AlIn4P4As [Imm2], +3% biaxial strain in the (010) plane, other dimensions held
functional: DFT-r2SCAN
frequency of the lowest Γ-point optical mode (negative values denote imaginary frequencies): 52.96 cm⁻¹

GaIrSr [P4/nmm], (0 0 1) slab, Sr-terminated, with Ga beneath
functional: DFT-r2SCAN
tensile surface stress τ averaged over in-plane directions: 0.5 N/m